Calculated properties

1. HfNBr/MoSi2N4 vdW heterojunction: r2SCAN+rVV10 with HSE06 band edges (remark: this method failed a lab check: barrier for holes) hole barrier from the lower sheet into the upper 1.026 eV
2. PtSSe/SnSb2Te4 vdW heterojunction: r2SCAN+rVV10 with HSE06 band edges (remark: this method failed a lab check: barrier for holes) hole barrier from the lower sheet into the upper 0.880 eV